When SrCu in P6_3/mmc, hexagonal is calculated with r²SCAN, the V/N is 31 Å³/atom.
We ran r²SCAN on Yb3Ga8 in Immm, orthorhombic and found that its absorption cross section per unit volume of a small sphere in water from 400 to 700 nm is 13 μm²/μm³ and its absorption cross section per unit volume of a small sphere in water from 700 to 1350 nm is 6.0 μm²/μm³.
When LaAs3S6 in P2_1/m, monoclinic is calculated with r2SCAN+rVV10, the electron effective mass along the b axis is 0.19 m_e, the electron m* at 18° relative to the a–b plane normal is 5.0 m_e and the me* at 18° from a is 18 m_e.
When orthorhombic ZnGeN2 in Pna2_1, orthorhombic is calculated with r²SCAN, the isotropic average of the static dielectric tensor is 10.0, the average polar phonon energy is 85 meV and the average phonon energy is 52 meV.